Q: What does r²SCAN give for rhombohedral Fe$_7$Pt$_6$ (R$\bar{3}$m)?
A: The worst-axis resistivity scaling figure of merit ρ$_0$ × λ is 21.1 ×10⁻¹⁶ Ω m² and the transport spin polarization P$_t$ is 58 %.

Q: What does r²SCAN give for Ca2PtAl4Ge2 (I4/mmm)?
A: The worst-axis resistivity scaling figure of merit ρ$_0$ × λ is 138 ×10⁻¹⁶ Ω m².

Q: What does r²SCAN give for rhombohedral CaPtAu$_2$Ga$_4$ (R$\bar{3}$m)?
A: The worst-axis resistivity scaling figure of merit ρ$_0$ × λ is 76.3 ×10⁻¹⁶ Ω m².

Task: estimate the r²SCAN result for tetragonal NiPd$_5$P (P4/mmm).
Answer: worst-axis resistivity scaling figure of merit ρ$_0$ × λ 20.5 ×10⁻¹⁶ Ω m²

Q: What does r²SCAN give for LuRuGe (Pnma)?
A: The worst-axis resistivity scaling figure of merit ρ$_0$ × λ is 27.7 ×10⁻¹⁶ Ω m².

Q: What does r²SCAN give for monoclinic Zr$_6$P$_2$O (C2/m)?
A: The worst-axis resistivity scaling figure of merit ρ$_0$ × λ is 43.5 ×10⁻¹⁶ Ω m².

Task: estimate the r²SCAN result for tetragonal Ti$_4$SiB (P4/mcc).
Answer: worst-axis resistivity scaling figure of merit ρ$_0$ × λ 16.3 ×10⁻¹⁶ Ω m²

Task: estimate the r²SCAN result for VWIrPt (Pmmm).
Answer: worst-axis resistivity scaling figure of merit ρ$_0$ × λ 9.98 ×10⁻¹⁶ Ω m²